Simulation summary

MgTiAu4 in Cmmm, orthorhombic by PBEsol+DMFT => electronic specific heat coefficient Cel/T 6.618 mJ/(mol K²)